Simulation summary

With r²SCAN+U, we obtain for BiMn2O5 (space group Pbam) (temperature: 300) a four-phonon contribution to the total scattering rate of heat-carrying phonons at room temperature (BTE, r2SCAN+U) of 5.3 % and a mean free path at which the normalized cumulative κph reaches 0.5 at room temperature in r²SCAN+U BTE calculations of 50.8 nm.